Calculated properties

DFT (r2SCAN) gives BaSrNi<sub>2</sub>Zn<sub>2</sub>Ge<sub>4</sub> (space group C222, No. 21) (at p = 8 GPa) a density of electronic states g(E) within roughly 0.2 eV on either side of the Fermi level of 0.445 states/eV per atom.
r2SCAN-L gives W<sub>3</sub>Cr (space group Cmmm, No. 65) a density of electronic states g(E) within roughly 0.2 eV on either side of the Fermi level of 0.561 states/eV per atom and a Fermi velocity averaged over the Fermi surface of 5.688 10⁵ m/s.
DFT (LDA) gives CGe<sub>2</sub>Si<sub>7</sub> (space group R3m, No. 160) a density of electronic states g(E) within roughly 0.2 eV on either side of the Fermi level of 0.056 states/eV per atom.
DFT (LDA) predicts that Sr2RuS4 (space group I4/mmm) has a density of electronic states g(E) within roughly 0.2 eV on either side of the Fermi level of 0.704 states/eV per atom.
DFT-PBEsol predicts that CuIn2 (space group I4/mcm) (on the lattice of AuIn2) has a density of electronic states g(E) within roughly 0.2 eV on either side of the Fermi level of 0.399 states/eV per atom.
r2SCAN+SOC predicts that MnPdCuGe2 (space group I-4m2) has a density of electronic states g(E) within roughly 0.2 eV on either side of the Fermi level of 0.332 states/eV per atom, a highest spin magnetic moment among all atomic sites of 4.149 μ_B and a magnitude of the largest atomic orbital magnetic moment of 0.011 μ_B.
r2SCAN+SOC predicts that AuCu<sub>3</sub>(1 0 0) (space group I4/mmm, No. 139) (film thickness 3.7 Å) has a density of electronic states g(E) within roughly 0.2 eV on either side of the Fermi level of 0.338 states/eV per atom.
r2SCAN-L gives 2H-TaS2 (space group P63/mmc) (+3% uniaxial strain along [1-100]) a density of electronic states g(E) within roughly 0.2 eV on either side of the Fermi level of 0.821 states/eV per atom.
DFT-PBEsol gives Pd<sub>2</sub>AgGe (space group P4/mmm, No. 123) a density of electronic states g(E) within roughly 0.2 eV on either side of the Fermi level of 0.576 states/eV per atom, a Fermi velocity averaged over the Fermi surface of 4.892 10⁵ m/s, a modulus of rigidity (Hill average) of 40.31 GPa, a Hill-averaged Young's modulus of 111.7 GPa, an elastic stiffness c11 of 204.1 GPa and an elastic stiffness c12 of 125.8 GPa.
hybrid DFT (HSE06) predicts that PdNiSi<sub>2</sub> (space group Pmm2, No. 25) has a density of electronic states g(E) within roughly 0.2 eV on either side of the Fermi level of 0.207 states/eV per atom and a Fermi velocity averaged over the Fermi surface of 8.599 10⁵ m/s.
optPBE-vdW predicts that a thin (10-10)-oriented layer of Au<sub>5</sub>Ag (~9 Å thick ({11-20} of the parent hexagonal lattice)) has a density of electronic states g(E) within roughly 0.2 eV on either side of the Fermi level of 0.285 states/eV per atom.
DFT (r2SCAN) gives ordered BaZn<sub>0.5</sub>Mg<sub>0.5</sub> (space group Imm2, No. 44) a density of electronic states g(E) within roughly 0.2 eV on either side of the Fermi level of 0.951 states/eV per atom and a Fermi velocity averaged over the Fermi surface of 3.624 10⁵ m/s.
hybrid DFT (HSE06) predicts that YbPt2Si2 (space group I4/mmm) has a density of electronic states g(E) within roughly 0.2 eV on either side of the Fermi level of 0.466 states/eV per atom.
PBEsol+SOC predicts that MnFeAl<sub>4</sub> (space group P4/mmm, No. 123) has a density of electronic states g(E) within roughly 0.2 eV on either side of the Fermi level of 0.387 states/eV per atom, a highest spin magnetic moment among all atomic sites of 1.073 μ_B and a magnitude of the largest atomic orbital magnetic moment of 0.032 μ_B.
LDA (VWN) gives ScRh<sub>4</sub>Al<sub>3</sub> (space group Pmmm, No. 47) a density of electronic states g(E) within roughly 0.2 eV on either side of the Fermi level of 0.286 states/eV per atom.
DFT (LDA) predicts that Si<sub>5</sub>CGe<sub>4</sub> (space group I-4m2, No. 119) (under +3.6% shear between [110] and [001]) has a density of electronic states g(E) within roughly 0.2 eV on either side of the Fermi level of 0.070 states/eV per atom.
DFT-PBEsol gives Ta<sub>3</sub>Ru<sub>2</sub>In<sub>3</sub> (space group P-62m, No. 189) a density of electronic states g(E) within roughly 0.2 eV on either side of the Fermi level of 0.439 states/eV per atom, a modulus of rigidity (Hill average) of 79.72 GPa, a Hill-averaged Young's modulus of 208.3 GPa, an elastic stiffness c11 of 273.2 GPa, an elastic stiffness c12 of 137.2 GPa and an elastic stiffness c13 of 119.8 GPa.
DFT (LDA) predicts that PdAu<sub>3</sub>N (space group Pm-3m, No. 221) has a density of electronic states g(E) within roughly 0.2 eV on either side of the Fermi level of 0.140 states/eV per atom.
DFT-PBEsol gives MoIrNi (space group P2<sub>1</sub>/m, No. 11) a density of electronic states g(E) within roughly 0.2 eV on either side of the Fermi level of 0.753 states/eV per atom, a modulus of rigidity (Hill average) of 127.4 GPa, a Hill-averaged Young's modulus of 335.4 GPa, a Poisson's ratio (Voigt–Reuss–Hill average) of 0.316, a polycrystalline longitudinal sound velocity of 5.712 km/s and a speed of sound (shear waves, polycrystal) of 2.962 km/s.
DFT (r2SCAN) predicts that Ru<sub>4</sub>Pd<sub>4</sub>Ni (space group I4/mmm, No. 139) (+3% strain applied along the [001] axis) has a density of electronic states g(E) within roughly 0.2 eV on either side of the Fermi level of 1.463 states/eV per atom, a strain-induced change in total energy of 9.073 meV per atom and a uniaxial stress (tension positive) of 7.133 GPa.
hybrid DFT (HSE06) predicts that UCuP<sub>2</sub> (space group I4/mmm, No. 139) has a density of electronic states g(E) within roughly 0.2 eV on either side of the Fermi level of 0.275 states/eV per atom, a spin polarization near E<sub>F</sub> of 38.49 % and a highest spin magnetic moment among all atomic sites of 1.878 μ_B.
r2SCAN+rVV10 gives MnNi7 (space group Fm-3m) a density of electronic states g(E) within roughly 0.2 eV on either side of the Fermi level of 0.889 states/eV per atom, a spin polarization near E<sub>F</sub> of -69.06 % and a highest spin magnetic moment among all atomic sites of 3.555 μ_B.
hybrid DFT (HSE06) gives YbAg<sub>2</sub>Si<sub>2</sub>(1 0 0) (space group I4/mmm, No. 139) (film thickness 6.2 Å) a density of electronic states g(E) within roughly 0.2 eV on either side of the Fermi level of 0.298 states/eV per atom.
DFT (LDA) predicts that VCo<sub>5</sub>(1 0 0) (space group Cmmm, No. 65) (film thickness 8.7 Å) (remark: doubtful) has a density of electronic states g(E) within roughly 0.2 eV on either side of the Fermi level of 1.455 states/eV per atom, a spin polarization near E<sub>F</sub> of -44.72 % and a highest spin magnetic moment among all atomic sites of 1.498 μ_B.